[optB88-vdW] MnFeSe2 (No. 164) (remark: another spin order may be lower): total magnetic moment per formula unit = 4.95 μB
[r2SCAN+rVV10] RbNaPa2S5 (No. 140): magnetic moment per formula unit = 2.00 μB
[GGA-PBEsol] Sc2NbVO7 (No. 8) (remark: another spin order may be lower): magnetic moment = 2.00 μB/formula unit
[r2SCAN+rVV10] NbSeCl (No. 164): magnetic moment per formula unit = 0.00 μB
[LDA (VWN)] V3Se2Te4 (No. 187) (remark: another spin order may be lower): magnetic moment per formula unit = 2.34 μB
[r²SCAN] Co4GaGe3 (No. 146): net magnetic moment per formula unit = 3.00 μB
[r²SCAN] MgMoAl2 (No. 139): magnetic moment = 0.00 μB per formula unit
[r²SCAN] NiGeTe (Pca21): magnetic moment per formula unit = 0.00 μB
[r²SCAN] pure-silica chabazite (SiO2): total spin moment per formula unit = 0.00 μB
[r2SCAN+U] Ba7SrLa16Cu4Pt4O40 (No. 12) (remark: the magnetic order is undecided): net magnetic moment = 4.00 μB/formula unit
[r²SCAN] ZrBeB (No. 194): net magnetic moment = 0.00 μB per formula unit
[r²SCAN] Ti6ZnAl (No. 123): net moment = 0.00 μB per formula unit
[r²SCAN] Co2VO6 (No. 136): net magnetic moment = 1.00 μB/formula unit
[HSE] FeRu5Sn6 (No. 12) (remark: another spin order may be lower): total spin moment = 6.21 μB per formula unit
[r2SCAN+rVV10] CsKNpCl6 (No. 163): net moment = 3.00 μB/formula unit
[SCAN+rVV10] MoO2 (No. 205) (remark: another spin order may be lower): magnetic moment = 2.00 μB per formula unit
[TPSS] Hf2FeN (No. 166) (remark: another spin order may be lower): total magnetic moment = 1.20 μB/formula unit
[HSE] LiBaInAs2 (P2/m): total spin moment = 0.00 μB per formula unit
[r²SCAN] AgInGeS4 (No. 62): magnetic moment = 0.00 μB per formula unit
[r2SCAN+U] SrLa2MoO6 (No. 14): net moment per formula unit = 0.00 μB
[GGA-PBEsol] L12 Co3Pt: total magnetic moment per formula unit = 5.54 μB
[revTPSS] breithauptite (NiSb) (No. 194): magnetic moment per formula unit = 0.00 μB
[r2SCAN+SOC] YMnFeSi2 (No. 119) (remark: other calculations of this phase find no net moment): net magnetic moment per formula unit = 2.92 μB
[r²SCAN] Na2Li2Sr2CaSi2N6 (No. 1): magnetic moment = 0.00 μB/formula unit
[r²SCAN] SnBrF (No. 129): net magnetic moment = 0.00 μB/formula unit
[r²SCAN] Ti2Fe3Sn (No. 164): magnetic moment = 4.48 μB per formula unit
[MS1] LaIrSbO6 (No. 149): magnetic moment per formula unit = 1.00 μB
[GGA-PBE] TaBe3B2 (P6/mmm): magnetic moment = 0.00 μB/formula unit
[vdW-DF-cx] Lu2C (R-3m): net moment per formula unit = 0.00 μB
[rSCAN] TiZr2Al (Fm-3m) (remark: not the ground state): total spin moment per formula unit = 2.46 μB
[r²SCAN] LiSr3Tl (Cmcm) (remark: the magnetic order is undecided): magnetic moment = 0.1 μB per formula unit
[HSE06+D3] As2S3 (No. 14): magnetic moment per formula unit = 0.00 μB